Calculated properties

## ZnCaP [C2/m], (001)-oriented surface, 12.5 Å thick
PBEsol+D3(BJ) results
calculated band gap: 0.78 eV